Simulation summary

Q: What does PBE give for BaCuTe2 (barium copper telluride) (space group P4/nmm)?
A: The ρ is 6.34 g cm⁻³, the E_hull (compound itself excluded from the hull) is 81 meV/atom, the cohesive energy is 3.42 eV/atom and the Fermi-level density of states is 0.19 per eV per atom.

Q: What does r2SCAN give for KHgF2 (space group I4/mmm)?
A: The ρ is 6.35 g cm⁻³ and the cohesive energy is 2.79 eV/atom.

Q: What does r2SCAN+D4 give for cinnabar (mercury sulfide) (space group P3221)?
A: The ρ is 7.92 g cm⁻³ and the E_hull (compound itself excluded from the hull) is -152 meV/atom.
Measurements on it find a density of 8.176 g/cm³ (cinnabar, 298 K, artificial).

Task: estimate the r2SCAN+rVV10 result for LaAsTe (space group Pnma).
Answer: ρ 6.64 g cm⁻³, E_hull (compound itself excluded from the hull) -58 meV/atom and cohesive energy 4.79 eV/atom

Q: What does r2SCAN give for LiH2PO4 (lithium dihydrogen phosphate) (space group Cc)?
A: The ρ is 2.22 g cm⁻³, the E_hull (compound itself excluded from the hull) is 20 meV/atom and the cohesive energy is 4.56 eV/atom.
In experiments on LiH2PO4 (Pna21), the density is 2.03 g/cm³.

Q: What does r2SCAN give for Lu2PbTe (space group R-3m) (no spin)?
A: The ρ is 9.83 g cm⁻³, the cohesive energy is 4.42 eV/atom and the Fermi-level density of states is 0.14 per eV per atom.

Task: estimate the PBEsol result for CaNi2Ge2 (calcium nickel germanide) (space group I4/mmm).
Answer: ρ 6.241 g cm⁻³, average nearest-neighbor distance 2.494 Å, unit-cell edge length a 4.035 Å, unit-cell parameter c 9.895 Å and average distance from the Ge site to its 5 nearest neighbors 2.387 Å

Q: What does r2SCAN give for La2MgNi3 intermetallic (space group P63/mmc)?
A: The ρ is 7.19 g cm⁻³, the E_hull (compound itself excluded from the hull) is 109 meV/atom, the cohesive energy is 4.07 eV/atom and the Fermi-level density of states is 0.57 per eV per atom.

Q: What does r2SCAN give for Mg2ZnN2 (space group P-4m2)?
A: The ρ is 3.73 g cm⁻³, the E_hull (compound itself excluded from the hull) is 208 meV/atom and the cohesive energy is 3.31 eV/atom.

Task: estimate the r2SCAN result for MgNbRh2 (space group Fm-3m).
Answer: ρ 8.76 g cm⁻³, cohesive energy 5.29 eV/atom and Fermi-level density of states 0.77 per eV per atom

Q: What does r2SCAN give for Ni3O2(BO3) (space group P2/m)?
A: The ρ is 5.47 g cm⁻³, the E_hull (compound itself excluded from the hull) is -26 meV/atom, the cohesive energy is 5.40 eV/atom and the Fermi-level density of states is 0.18 per eV per atom.

Q: What does r2SCAN give for V2O5 (vanadium pentoxide) (space group Cmcm)?
A: The ρ is 2.92 g cm⁻³, the E_hull (compound itself excluded from the hull) is 59 meV/atom and the cohesive energy is 5.78 eV/atom.
In the lab, V2O5 (Pmmn) shows a cohesive energy of 5.6292 eV per atom (0 K). In the lab, V2O5 (orthorhombic, Pmmn) shows a density of 3.35 g/cm³.

Task: estimate the r2SCAN+U result for RbCrCl3 (rubidium chromium chloride) (space group C2/c).
Answer: ρ 2.98 g cm⁻³ and E_hull (compound itself excluded from the hull) -10 meV/atom

Task: estimate the r2SCAN result for Cu2In3 (space group P-3m1).
Answer: ρ 8.14 g cm⁻³, cohesive energy 2.98 eV/atom and Fermi-level density of states 0.351 per eV per atom

Task: estimate the r2SCAN result for PdUO4 (palladium uranium oxide) (space group P21/c) (no spin).
Answer: ρ 8.18 g cm⁻³ and cohesive energy 5.79 eV/atom

Q: What does r2SCAN give for TbPO4 (space group P21/c)?
A: The ρ is 6.16 g cm⁻³ and the E_hull (compound itself excluded from the hull) is 30 meV/atom.

Q: What does r2SCAN give for Li2O2 (space group P-6m2)?
A: The ρ is 2.33 g cm⁻³, the E_hull (compound itself excluded from the hull) is 31 meV/atom and the cohesive energy is 3.71 eV/atom.
In the lab, Li2O2 (P63/mmc) shows a density of 2.31 g/cm³.

Task: estimate the r2SCAN result for SrLaNbVO6 (space group Pc).
Answer: ρ 6.11 g cm⁻³, E_hull (compound itself excluded from the hull) -8 meV/atom and cohesive energy 6.60 eV/atom

Q: What does r2SCAN give for ThNi5 (space group P6/mmm)?
A: The ρ is 10.60 g cm⁻³, the E_hull (compound itself excluded from the hull) is -56 meV/atom, the cohesive energy is 5.23 eV/atom and the Fermi-level density of states is 0.78 per eV per atom.

Q: What does r2SCAN+rVV10 give for Co2I3Cl (space group P42nm)?
A: The ρ is 4.60 g cm⁻³, the E_hull (compound itself excluded from the hull) is 32 meV/atom and the cohesive energy is 3.04 eV/atom.

Q: What does r2SCAN give for AcCoO3 (actinium cobalt oxide) (space group Pm-3m)?
A: The ρ is 9.36 g cm⁻³.

Q: What does r2SCAN+U+rVV10 give for LiMnRuBr6 (lithium manganese ruthenium bromide) (space group C2)?
A: The ρ is 4.67 g cm⁻³ and the E_hull (compound itself excluded from the hull) is 6 meV/atom.

Task: estimate the PBE result for Sc3CdN (space group Pm-3m).
Answer: ρ 4.85 g cm⁻³, E_hull (compound itself excluded from the hull) -104 meV/atom, cohesive energy 4.66 eV/atom and Fermi-level density of states 0.35 per eV per atom

Q: What does r2SCAN give for Rb6Fe2Ge5As7 (space group Cm)?
A: The ρ is 4.54 g cm⁻³, the E_hull (compound itself excluded from the hull) is 85 meV/atom and the cohesive energy is 3.00 eV/atom.

Q: What does r2SCAN give for ZrMnIr2 intermetallic (space group Fm-3m)?
A: The ρ is 13.67 g cm⁻³, the E_hull (compound itself excluded from the hull) is -15 meV/atom, the cohesive energy is 6.53 eV/atom and the Fermi-level density of states is 0.20 per eV per atom.

Q: What does r2SCAN+rVV10 give for CsAuO (space group I4/mmm)?
A: The ρ is 7.35 g cm⁻³, the E_hull (compound itself excluded from the hull) is -48 meV/atom and the cohesive energy is 3.43 eV/atom.
In the lab, CsAuO (tetragonal, KAgO type, I-4) shows a density of 7.26 g/cm³ (directly measured density).

Task: estimate the r2SCAN result for SmHg2Ga2 intermetallic (space group I4/mmm).
Answer: ρ 10.64 g cm⁻³, E_hull (compound itself excluded from the hull) 83 meV/atom and Fermi-level density of states 0.25 per eV per atom

Task: estimate the PBEsol result for Li4SnS4 (lithium orthothiostannate) (space group C2).
Answer: ρ 2.55 g cm⁻³
Experiment gives Li4SnS4 (orthorhombic, Pnma) a density of 2.552 g/cm³ (X-ray density).

Q: What does r2SCAN give for RbFeO2 (rubidium ferrite) (space group I-42d)?
A: The ρ is 4.29 g cm⁻³ and the cohesive energy is 4.56 eV/atom.

Task: estimate the r2SCAN+rVV10 result for MnCoP (manganese cobalt phosphide) (space group P4/nmm).
Answer: ρ 7.04 g cm⁻³, cohesive energy 4.37 eV/atom and Fermi-level density of states 0.375 per eV per atom

Q: What does r2SCAN give for Ba2HgPb intermetallic (space group Fm-3m)?
A: The ρ is 7.40 g cm⁻³, the E_hull (compound itself excluded from the hull) is -45 meV/atom, the cohesive energy is 2.58 eV/atom and the Fermi-level density of states is 0.028 per eV per atom.

Q: What does r2SCAN give for Mg2RhPd intermetallic (space group Pmma)?
A: The ρ is 7.07 g cm⁻³, the E_hull (compound itself excluded from the hull) is 6 meV/atom, the cohesive energy is 3.87 eV/atom and the Fermi-level density of states is 0.27 per eV per atom.